## La3PI3 in No. 214
r2SCAN+rVV10 results
bulk modulus K: 39 GPa

## InSn2S4 in No. 166
DFT-r2SCAN results
bulk modulus K: 33 GPa

## CuNiPd3Se4 in No. 4
DFT-r2SCAN results
bulk modulus K: 68 GPa

## FeRh5In4 in No. 123
DFT-r2SCAN results
bulk modulus K: 179 GPa

## MgZnV4O10 in No. 38
r2SCAN+U results
bulk modulus K: 113 GPa

## ZrTiMn2 in P4/mmm
DFT-r2SCAN results
bulk modulus K: 78 GPa

## BaTeF in No. 12
r2SCAN+rVV10 results
bulk modulus K: 40 GPa

## InCuSnS3 in No. 11
DFT-r2SCAN results
bulk modulus K: 44 GPa

## Ti4N3 in No. 12
DFT-r2SCAN results
bulk modulus K: 238 GPa

## Mg4PdPtSi2 in No. 187
DFT-r2SCAN results
bulk modulus K: 99 GPa

## CrIrAu in No. 129
DFT-r2SCAN results
bulk modulus K: 179 GPa

## PbTaNO2 in No. 123
DFT-r2SCAN results
bulk modulus K: 217 GPa

## CuC3N3H5SBr in No. 14
r2SCAN+rVV10 results
bulk modulus K: 16 GPa

## Ru2CuAl3 in Cmmm
PET-OMat-S (machine-learned potential) results
bulk modulus K: 169 GPa

## Ga5N3O3 in No. 25
MACE-MPA-0 (machine-learned potential) results
bulk modulus K: 96 GPa

## MnAl in No. 51
DFT-r2SCAN results
bulk modulus K: 89 GPa